At the CHGNet 0.3.0 (machine-learned potential) level, MgO (P4$_{2}$/mnm, no. 136) shows a volume of the conventional unit cell (8 atoms) of 104.0 Å³. According to WC, InGa4PSb4 (R3m) has a volume of the conventional unit cell (hexagonal axes) of 857.3 Å³ and a number of formula units Z of 3. According to r²SCAN+rVV10, C$_{4}$H$_{12}$Cl$_{2}$CoN$_{20}$ (P4nc, no. 104) has a volume of the conventional unit cell of 746.5 Å³, a number of formula units Z of 2 and a volume per atom of 9.570 Å³. According to optPBE-vdW, LaYAl$_{2}$ (Amm2, no. 38) has a volume of the conventional unit cell (Z = 2) of 222.2 Å³. At the SevenNet-0 (machine-learned potential) level, Na$_{2}$TaNbS$_{6}$ (R3, no. 146) shows a volume of the conventional unit cell (hexagonal axes) of 677.3 Å³, a number of atoms in the cell of 30 and a volume per atom of 22.58 Å³. At the HISS level, Hf5C4As (Immm) shows a volume of the conventional unit cell of 276.6 Å³ and a number of formula units Z of 2. According to DFT (r2SCAN), Rb$_{4}$SiO$_{4}$ (P$\bar{1}$, no. 2) has a volume of the conventional unit cell of 360.2 Å³ and a number of atoms in the cell of 18. At the hybrid DFT (HSE06) level, YFe2SiGe (I4mm) (remark: doubtful: it relaxed to a cell whose proportions differ from the given one's by over 8%) shows a volume of the conventional unit cell of 165.0 Å³ and a number of formula units Z of 2. At the r²SCAN+rVV10 level, BaZn$_{2}$Al$_{2}$ (I4/mmm, no. 139) shows a volume of the conventional unit cell (Z = 2) of 219.0 Å³ and a volume per atom of 21.90 Å³. At the DFT (r2SCAN) level, Ag$_{5}$Al$_{6}$ (Immm, no. 71) shows a volume of the conventional unit cell (22 atoms) of 373.3 Å³. According to MACE-MPA-0+D3(BJ) (machine-learned potential), MgHgMn$_{2}$Te$_{4}$ (R3m, no. 160) (remark: not the ground state) has a volume of the conventional unit cell (hexagonal axes) of 788.9 Å³, a number of formula units Z of 3 and a volume per atom of 32.87 Å³. At the MACE-MPA-0+D3(BJ) (machine-learned potential) level, BiGaO3 (Pm-3m) shows a volume of the conventional unit cell (5 atoms) of 58.29 Å³. At the DFT (PBEsol) level, Na$_{2}$Au$_{2}$TeSe (P4mm, no. 99) shows a volume of the conventional unit cell of 136.6 Å³ and a number of formula units Z of 1. According to MACE-MPA-0 (machine-learned potential), NiY$_{2}$O$_{4}$ (I4/mmm, no. 139) has a volume of the conventional unit cell of 170.0 Å³ and a number of atoms in the cell of 14. At the DFT (PBEsol) level, CaZn (Pm$\bar{3}$m, no. 221) shows a volume of the conventional unit cell of 47.14 Å³, a number of atoms in the cell of 2 and a volume per atom of 23.57 Å³. According to DFT (LDA), In$_{2}$NP (P3m1, no. 156) has a volume of the conventional unit cell (Z = 1) of 78.50 Å³ and a volume per atom of 19.62 Å³.